First-principles data

We ran r2SCAN on Pb₂In₃Br₇ (Cmc2₁) and found that its unit cell volume is 1764 Å³, its number of formula units Z is 4 and its volume per atom is 36.74 Å³.
We ran PBEsol on MgGeAs2O8 (C2/m) and found that its cell volume (24 atoms) is 273.1 Å³.
We ran rVV10 on CsAg₅Te₃ (P4₂/mnm) and found that its cell volume is 1020 Å³ and its number of formula units Z is 4.
When Y4In3GaAl8 (I4/mmm) is calculated with HSEsol, the unit cell volume (32 atoms) is 636.8 Å³ and the volume per atom is 19.90 Å³.
We ran r2SCAN+rVV10 on C₁₆H₁₄Cl₃N₃O (P1̄) and found that its conventional cell volume (Z = 2) is 776.3 Å³.
We ran PET-OMat-S (machine-learned potential) on LiAgAl2TeSe3 (Cm) and found that its volume of the conventional unit cell is 412.5 Å³, its number of formula units Z is 2 and its volume per atom is 25.78 Å³.
When ordered Ge₀.₂Sn₀.₈S₀.₄Te₀.₆ (I4mm) is calculated with WC, the volume of the unit cell is 560.4 Å³ and the number of atoms in the cell is 20.
We ran r2SCAN on Au3GaAl (Pmmn) and found that its cell volume (10 atoms) is 178.5 Å³.
We ran r2SCAN on TaW₂Pd (P4/mmm) and found that its unit-cell volume (16 atoms) is 257.3 Å³ and its volume per atom is 16.08 Å³.
We ran r2SCAN on Cd5OS4 (I-4m2) and found that its unit cell volume (Z = 2) is 466.1 Å³ and its volume per atom is 23.31 Å³.
When Zr3Nb2Se10 (C2/m) is calculated with rev-vdW-DF2, the unit-cell volume (Z = 2) is 705.2 Å³ and the volume per atom is 23.51 Å³.
When ordered Sn₀.₅Si₀.₅O₂ (Cmmm) is calculated with r2SCAN, the unit cell volume (12 atoms) is 118.6 Å³ and the volume per atom is 9.882 Å³.
When Ba₃Hf₂SnO₉ (P3̄m1) is calculated with r2SCAN, the unit cell volume (Z = 1) is 216.0 Å³.
We ran PBEsol on LaPd (P6₃/mmc) and found that its conventional cell volume (Z = 2) is 103.2 Å³.
When In₄GeBi₂S (I4̄2m) is calculated with SevenNet-l3i5 (machine-learned potential), the unit cell volume is 553.8 Å³ and the number of atoms in the cell is 16.
When ilmenite-type ZnGeO₃ (R3̄) is calculated with PBEsol, the unit cell volume (hexagonal axes, 30 atoms) is 297.3 Å³.
We ran HSE06 on MgPH (C2) and found that its unit-cell volume (12 atoms) is 208.3 Å³ and its volume per atom is 17.36 Å³.
We ran r2SCAN on Ruddlesden-Popper Ba₃Zr₂S₇ (I4/mmm) and found that its unit cell volume (24 atoms) is 646.8 Å³ and its volume per atom is 26.95 Å³.
When rock-salt YN (Fm-3m) is calculated with PET-OMat-S (machine-learned potential), the volume of the conventional unit cell is 117.9 Å³ and the number of formula units Z is 4.
When Hf2Ta2C2SbP (P-6m2) is calculated with PBEsol, the cell volume V (Z = 1) is 119.6 Å³.
When VFeAu₄ (Cmmm) is calculated with PBEsol (remark: doubtful), the conventional cell volume (Z = 2) is 186.9 Å³.
We ran r2SCAN+rVV10 on BaAg₃Se₃ (Cmcm) and found that its unit cell volume (Z = 4) is 726.6 Å³.
When cubic MnV₂O₄ is calculated with SCAN, the unit cell volume (56 atoms) is 605.9 Å³.
We ran PBE on ordered Hg₀.₅Cd₀.₅Se (P3m1) and found that its unit-cell volume (4 atoms) is 123.9 Å³ and its volume per atom is 30.97 Å³.